Computed values

According to HSE06, orthorhombic AgLi3Ba4P4 (space group Imm2) has an E_f of -1.0 eV per atom. At the a fit to the RPA's screening (on r2SCAN's bands) level, tetragonal ordered Mg0.5Hg0.5Te (space group I-42d) shows a screening wavenumber of 1.10 Å⁻¹. At the DD-r2SCANH with spin-orbit coupling level, BaCaMgP2 (space group Cmc21) shows a calculated E_gap of 1.7 eV. According to r²SCAN, orthorhombic NdSeO3Cl (space group Pnma) has an effective mass of holes in the c direction of 4.8 mₑ, a m_h* along a of 7.2 mₑ and an effective mass of holes in the b direction of 14 mₑ.